According to DFT-LDA, krypton (P6_3/mmc, hexagonal) has a directional harmonic mean hole mass ⟨1/m_h*⟩⁻¹ of 1.478 m₀.